DFT results

Crystal & Symmetry & Theory & Result \\
\hline
CsAs₂S₄ & P1̄, triclinic & r2SCAN + SOC & valence spin splitting 0.00 meV; valence spin splitting coefficient α 0.00 eV Å; conduction spin splitting 0.00 meV; conduction spin splitting coefficient α 0.00 eV Å \\
Ba2HI2Cl & P-4m2 & r2SCAN + SOC & valence spin splitting 28 meV; valence spin splitting coefficient α 0.18 eV Å; conduction spin splitting 0.00 meV; conduction spin splitting coefficient α 0.06 eV Å \\
Zn₂ScSbO₆ & R3, rhombohedral & r2SCAN + SOC & valence spin splitting 17 meV; valence spin splitting coefficient α 0.07 eV Å; conduction spin splitting 0.00 meV \\
CaY₂Se₄ & Pnma, orthorhombic & r2SCAN + SOC & valence spin splitting 0.00 meV; valence spin splitting coefficient α 0.00 eV Å; conduction spin splitting 0.00 meV; conduction spin splitting coefficient α 0.00 eV Å \\
Ag₂PdCl₄ (silver tetrachloropalladate(II)) & Cmce, orthorhombic & r2SCAN + SOC & valence spin splitting 0.00 meV; valence spin splitting coefficient α 0.00 eV Å; conduction spin splitting 0.00 meV; conduction spin splitting coefficient α 0.00 eV Å \\
GaRhF₆ & R3̄, rhombohedral & r2SCAN + SOC & valence spin splitting 0.00 meV; valence spin splitting coefficient α 0.00 eV Å; conduction spin splitting 0.00 meV; conduction spin splitting coefficient α 0.00 eV Å \\
Tl₂MgSiS₄ & I4̄2m, tetragonal & r2SCAN + SOC & valence spin splitting 0.00 meV; conduction spin splitting 0.00 meV; conduction spin splitting coefficient α 0.08 eV Å \\
C7H4Ag2O6S & P-1 & r2SCAN + SOC & valence spin splitting 0.00 meV; valence spin splitting coefficient α 0.00 eV Å; conduction spin splitting 0.00 meV; conduction spin splitting coefficient α 0.00 eV Å \\
C₁₇H₁₃F₄NOS & P1̄, triclinic & r2SCAN + SOC & valence spin splitting 0.00 meV; valence spin splitting coefficient α 0.00 eV Å; conduction spin splitting 0.00 meV; conduction spin splitting coefficient α 0.00 eV Å \\
orthorhombic thallous iodide & - & r2SCAN + SOC & valence spin splitting 0.00 meV; valence spin splitting coefficient α 0.00 eV Å; conduction spin splitting 0.00 meV; conduction spin splitting coefficient α 0.00 eV Å \\
Sc₂Cl₃ (scandium sesquichloride) & C2/m, monoclinic & r2SCAN + SOC & valence spin splitting 0.00 meV; valence spin splitting coefficient α 0.00 eV Å; conduction spin splitting 0.00 meV; conduction spin splitting coefficient α 0.00 eV Å \\
BaCa₂Ti₂H₁₄ & I4/mmm, tetragonal & r2SCAN + SOC & valence spin splitting 0.00 meV; valence spin splitting coefficient α 0.00 eV Å; conduction spin splitting 0.00 meV; conduction spin splitting coefficient α 0.00 eV Å \\
CH5NTeZn & Pbca & r2SCAN + SOC & valence spin splitting 0.00 meV; valence spin splitting coefficient α 0.00 eV Å; conduction spin splitting 0.00 meV; conduction spin splitting coefficient α 0.00 eV Å \\
NaHgAlCl₆ & C2, monoclinic & r2SCAN + SOC & valence spin splitting 10 meV; conduction spin splitting 0.00 meV; conduction spin splitting coefficient α 0.06 eV Å \\
C₁₀H₂₃NOZn & P1̄, triclinic & r2SCAN + SOC & valence spin splitting 0.00 meV; valence spin splitting coefficient α 0.00 eV Å; conduction spin splitting 0.00 meV; conduction spin splitting coefficient α 0.00 eV Å \\
RaBe(PO₄)F & Cc, monoclinic & r2SCAN + SOC & valence spin splitting 53 meV; valence spin splitting coefficient α 0.31 eV Å; conduction spin splitting 1 meV; conduction spin splitting coefficient α 0.09 eV Å \\
K₃AgNp₂O₉ & P3̄m1, trigonal & r2SCAN + SOC & valence spin splitting 0.00 meV; valence spin splitting coefficient α 0.00 eV Å; conduction spin splitting 0.00 meV; conduction spin splitting coefficient α 0.00 eV Å \\
RbTlSrCl₆ & P3̄1c, trigonal & r2SCAN + SOC & valence spin splitting 0.00 meV; valence spin splitting coefficient α 0.00 eV Å; conduction spin splitting 0.00 meV; conduction spin splitting coefficient α 0.00 eV Å \\
NbOCl₃ (niobium(V) oxychloride) & P4̄2₁m, tetragonal & r2SCAN + SOC & valence spin splitting 3 meV; conduction spin splitting 16 meV \\
C₂₆H₁₈Br₂N₂Ni & P1̄, triclinic & r2SCAN + SOC & valence spin splitting 0.00 meV; valence spin splitting coefficient α 0.00 eV Å; conduction spin splitting 0.00 meV; conduction spin splitting coefficient α 0.00 eV Å \\
Cu₂ZnSiSe₂S₂ & Fmm2, orthorhombic & r2SCAN + SOC & valence spin splitting 2 meV; valence spin splitting coefficient α 0.07 eV Å; conduction spin splitting 2 meV; conduction spin splitting coefficient α 0.22 eV Å \\
K2UO2(C2O4)(SO4)·3H2O & P-1 & r2SCAN + SOC & valence spin splitting 0.00 meV; valence spin splitting coefficient α 0.00 eV Å; conduction spin splitting 0.00 meV; conduction spin splitting coefficient α 0.00 eV Å \\
C₁₄H₁₁CrNO₂ & P1̄, triclinic & r2SCAN + SOC & valence spin splitting 0.00 meV; valence spin splitting coefficient α 0.00 eV Å; conduction spin splitting 0.00 meV; conduction spin splitting coefficient α 0.00 eV Å \\
LaCe₂GeN₅ & I4/mcm, tetragonal & r2SCAN + SOC & valence spin splitting 0.00 meV; valence spin splitting coefficient α 0.00 eV Å; conduction spin splitting 0.00 meV; conduction spin splitting coefficient α 0.00 eV Å \\
BiCdNpO₆ & P3̄1c, trigonal & r2SCAN + SOC & valence spin splitting 0.00 meV; valence spin splitting coefficient α 0.00 eV Å; conduction spin splitting 0.00 meV; conduction spin splitting coefficient α 0.00 eV Å \\
CaLa₂SnO₆ & R3̄, rhombohedral & r2SCAN + SOC & valence spin splitting 0.00 meV; valence spin splitting coefficient α 0.00 eV Å; conduction spin splitting 0.00 meV; conduction spin splitting coefficient α 0.00 eV Å \\
umbite-type K₂TiSi₃O₉·H₂O & - & r2SCAN + SOC & valence spin splitting 3 meV; conduction spin splitting 0.00 meV \\
Cs₃IO₅ & Cmcm, orthorhombic & r2SCAN + SOC & valence spin splitting 0.00 meV; valence spin splitting coefficient α 0.00 eV Å; conduction spin splitting 0.00 meV; conduction spin splitting coefficient α 0.00 eV Å \\
La₄N₂S₃ & C2/c, monoclinic & r2SCAN + SOC & valence spin splitting 0.00 meV; valence spin splitting coefficient α 0.00 eV Å; conduction spin splitting 0.00 meV; conduction spin splitting coefficient α 0.00 eV Å \\
GeH₂I₂ & C2/m, monoclinic & r2SCAN + SOC & valence spin splitting 0.00 meV; valence spin splitting coefficient α 0.00 eV Å; conduction spin splitting 0.00 meV; conduction spin splitting coefficient α 0.00 eV Å \\
C12H12CdI2N2 & C2/c & r2SCAN + SOC & valence spin splitting 0.00 meV; valence spin splitting coefficient α 0.00 eV Å; conduction spin splitting 0.00 meV; conduction spin splitting coefficient α 0.00 eV Å \\
Ga₂TeSe₄ & I4/m, tetragonal & r2SCAN + SOC & valence spin splitting 0.00 meV; valence spin splitting coefficient α 0.00 eV Å; conduction spin splitting 0.00 meV; conduction spin splitting coefficient α 0.00 eV Å \\